Computed values

Q: What does DFT-PBEsol give for Ge3Sn3N8 (R-3m)?
A: The cell volume V (hexagonal axes) is 492.2 Å³ and the number of formula units Z is 3.

Q: What does DFT-PBE give for AlV(BO3)2 (R-3)?
A: The conventional cell volume (hexagonal axes) is 259.8 Å³ and the number of formula units Z is 3.

Task: estimate the HSE06+D3 result for rhombohedral Hf4Te3SeH4I4 (R3m).
Answer: volume of the unit cell (hexagonal axes, 48 atoms) 1056 Å³

Task: estimate the DFT-PBE result for tetragonal Eu2O2Br (I4/mmm).
Answer: cell volume (10 atoms) 218.2 Å³

Task: estimate the DFT-r2SCAN result for monoclinic Cs2IrF7 (C2/c).
Answer: unit cell volume 732.4 Å³ and number of formula units Z 4

Task: estimate the r2SCAN+rVV10 result for triclinic CuCl4 (P-1).
Answer: volume of the unit cell (10 atoms) 235.0 Å³

Task: estimate the DFT-r2SCAN result for trigonal Au9InSb2 (P-3m1).
Answer: cell volume V (12 atoms) 230.2 Å³

Task: estimate the DFT (LDA) result for triclinic Pd2As3P (P1).
Answer: conventional cell volume 108.7 Å³, number of atoms in the cell 6 and volume per atom 18.11 Å³

Q: What does DFT-HSE06 give for orthorhombic Nb2MoCN2 (Amm2)?
A: The cell volume (Z = 2) is 126.6 Å³.

Task: estimate the DFT (LDA) result for trigonal PbSiC2 (P3m1).
Answer: cell volume (4 atoms) 55.83 Å³

Task: estimate the DFT-r2SCAN result for orthorhombic Ba2Mg4AgAuSi2 (Amm2).
Answer: conventional cell volume 495.1 Å³, number of atoms in the cell 20 and volume per atom 24.76 Å³

Task: estimate the DFT-r2SCAN result for YPdLi4 (F-43m).
Answer: cell volume 416.6 Å³ and number of formula units Z 4

Task: estimate the DFT-r2SCAN result for tetragonal Pt2CuIn (P4/mmm).
Answer: unit-cell volume (4 atoms) 61.87 Å³ and volume per atom 15.47 Å³

Task: estimate the DFT-r2SCAN result for orthorhombic La3Ir3Ga8 (Immm).
Answer: unit-cell volume (28 atoms) 542.1 Å³ and volume per atom 19.36 Å³

Q: What does MACE-MPA-0+D3(BJ) (machine-learned potential) give for Na3Li5S4 (Pm)?
A: The cell volume (12 atoms) is 203.3 Å³ and the volume per atom is 16.94 Å³.

Task: estimate the DFT-PBE result for chalcopyrite BeSiAs2.
Answer: unit cell volume (16 atoms) 309.7 Å³ and volume per atom 19.36 Å³

Task: estimate the DFT-PBEsol result for tetragonal SrAuBi2 (P4/nmm).
Answer: cell volume 222.1 Å³, number of formula units Z 2 and volume per atom 27.76 Å³

Q: What does DFT-r2SCAN give for orthorhombic indium monoiodide (Cmcm)?
A: The conventional cell volume is 302.8 Å³ and the number of formula units Z is 4.

Q: What does r2SCAN-L give for hexagonal Hf2GaC (P63/mmc)?
A: The cell volume (8 atoms) is 129.4 Å³.

Q: What does r2SCAN+SOC give for HfZn5 (Cmmm)?
A: The unit cell volume (Z = 2) is 184.1 Å³.

Q: What does r2SCAN+D4 give for tetragonal (PCl4)(ClO4) (I-4)?
A: The cell volume V (20 atoms) is 399.8 Å³.

Task: estimate the DFT-r2SCAN result for tetragonal Fe7ZnC (I-4m2).
Answer: unit cell volume (18 atoms) 204.7 Å³

Task: estimate the PBE+U result for Ca2FeSi2O7 melilite.
Answer: conventional cell volume (24 atoms) 323.5 Å³

Q: What does DFT-r2SCAN give for cubic NiRhAl2 (Fm-3m)?
A: The unit cell volume (Z = 4) is 201.8 Å³ and the volume per atom is 12.61 Å³.

Task: estimate the DFT-r2SCAN result for orthorhombic BaRh2GeAs (Fmm2).
Answer: unit-cell volume 432.8 Å³ and number of formula units Z 4

Task: estimate the DFT-r2SCAN result for Au3In2 (P-3m1).
Answer: volume of the conventional unit cell (5 atoms) 106.1 Å³

Q: What does DFT-HSE06 give for tetragonal RuSn2 (I4/mcm)?
A: The conventional cell volume is 231.1 Å³ and the number of formula units Z is 4.

Q: What does r2SCAN+rVV10 give for tetragonal CsTaN2Br6 (I-4m2)?
A: The conventional cell volume (20 atoms) is 607.6 Å³.

Q: What does LAK give for AgAlSe2 (P42/m)?
A: The volume of the conventional unit cell (Z = 2) is 253.9 Å³.

Task: estimate the DFT-PBEsol result for rhombohedral ScNiPt3Au (R3m).
Answer: unit-cell volume (hexagonal axes, 18 atoms) 282.1 Å³

Task: estimate the GFN1-xTB (tight binding) result for trigonal WMo3S3Se5 (P3m1) (remark: doubtful: it relaxed to a cell whose proportions differ from the given one's by over 8%).
Answer: cell volume 225.5 Å³ and number of atoms in the cell 12

Task: estimate the DFT-r2SCAN result for tetragonal PbSiGe2 (P-4m2).
Answer: volume of the conventional unit cell (4 atoms) 104.0 Å³ and volume per atom 26.01 Å³